{"compound": "rhombohedral SrGeF", "space_group": "R-3m", "method": "LDA", "polycrystalline shear wave velocity [km s⁻¹]": 2.833, "Θ_D (elastic) [K]": 346.5}
{"compound": "trigonal Mg₂HgCdSe₄", "space_group": "P31m", "method": "PET-OMat-S+D3(BJ) (machine-learned potential)", "polycrystalline shear wave velocity [km s⁻¹]": 1.679, "Θ_D (elastic) [K]": 186.7}
{"compound": "monoclinic MgAs₂P₂", "space_group": "P2₁/c", "method": "PBEsol", "polycrystalline shear wave velocity [km s⁻¹]": 2.876, "Θ_D (elastic) [K]": 343.8}
{"compound": "monoclinic ZnCd₃STe₃", "space_group": "Cm", "method": "Stillinger-Weber (force field)", "polycrystalline shear wave velocity [km s⁻¹]": 2.040, "Θ_D (elastic) [K]": 218.3}
{"compound": "Sc6AsPS4", "space_group": "C2/m", "method": "PET-MAD-S 1.6 (machine-learned potential)", "polycrystalline shear wave velocity [km s⁻¹]": 3.906, "Θ_D (elastic) [K]": 488.7}
{"compound": "monoclinic Li₂Pb₂S₃", "space_group": "C2/m", "method": "PBEsol", "polycrystalline shear wave velocity [km s⁻¹]": 1.820, "Θ_D (elastic) [K]": 213.8}
{"compound": "triclinic CuNbVO₆", "space_group": "P1", "method": "PBEsol", "polycrystalline shear wave velocity [km s⁻¹]": 2.302, "Θ_D (elastic) [K]": 319.5}
{"compound": "orthorhombic Nb₅Cr", "space_group": "Cmmm", "method": "PBEsol", "polycrystalline shear wave velocity [km s⁻¹]": 1.953, "Θ_D (elastic) [K]": 259.2}
{"compound": "Pd2AuTe6", "space_group": "P-31c", "method": "SevenNet-l3i5 (machine-learned potential)", "polycrystalline shear wave velocity [km s⁻¹]": 1.405, "Θ_D (elastic) [K]": 158.9}
{"compound": "cubic Sr₆N₂BiSb", "space_group": "Fm-3m", "method": "PBEsol", "polycrystalline shear wave velocity [km s⁻¹]": 2.757, "Θ_D (elastic) [K]": 299.5}
{"compound": "Al3Se2S", "space_group": "C2/c", "method": "PET-MAD-S 1.6 (machine-learned potential)", "polycrystalline shear wave velocity [km s⁻¹]": 3.001, "Θ_D (elastic) [K]": 374.2}
{"compound": "orthorhombic TiNb₅Ta₂C₆", "space_group": "Amm2", "method": "PET-OMAD-S (machine-learned potential)", "polycrystalline shear wave velocity [km s⁻¹]": 3.675, "Θ_D (elastic) [K]": 530.5}